| Crystal | Space group | Theory | Result |
|---|---|---|---|
| ScHfRuAl | P4mm | r2SCAN meta-GGA | energy above hull 52 meV/atom; cohesive energy 5.69 eV/atom; states at Fermi level 0.33 per eV per atom; unenhanced Sommerfeld coefficient 3.12 mJ/(mol K²); density 8.22 g/cm³; formation energy with spin-orbit coupling -0.622 eV/atom |
| Ca3Sn | P63/mmc, No. 194 | r2SCAN meta-GGA | energy above hull 50 meV/atom; cohesive energy 2.90 eV/atom; states at Fermi level 0.28 per eV per atom; unenhanced Sommerfeld coefficient 2.60 mJ/(mol K²); density 3.18 g/cm³; formation energy with spin-orbit coupling -0.524 eV/atom |
| PbSc3(BO3)4 | R32 | r2SCAN meta-GGA | energy above hull 27 meV/atom; cohesive energy 6.58 eV/atom; states at Fermi level 0.12 per eV per atom; unenhanced Sommerfeld coefficient 5.6 mJ/(mol K²); density 4.34 g/cm³; formation energy with spin-orbit coupling -2.880 eV/atom |
| Na2Cd(SO4)2·4H2O | P21/c, No. 14 | r2SCAN meta-GGA | isochoric heat capacity (50 K) 80 J/(mol K); isochoric heat capacity (100 K) 172 J/(mol K); isochoric heat capacity (200 K) 280 J/(mol K); isochoric heat capacity (298 K) 352 J/(mol K); isochoric heat capacity (600 K) 468 J/(mol K); isochoric heat capacity (1000 K) 530 J/(mol K) |